Calculated properties

r²SCAN+rVV10 gives hexagonal Sr5Bi3 (space group P6_3/mcm) a total spin magnetic moment with spin-orbit coupling of 0.94 μB per formula unit. r2SCAN predicts that Mn5Sb (space group Cmmm) has a total spin magnetic moment with spin-orbit coupling of 3.17 μB per formula unit. r2SCAN predicts that rhombohedral Zr2Ir3Sn2 (space group R3m) has a total spin magnetic moment with spin-orbit coupling of 0.89 μB per formula unit. r²SCAN+rVV10 gives rhombohedral Cs2KNp3S8 (space group R3m) a total spin magnetic moment with spin-orbit coupling of 7.62 μB per formula unit.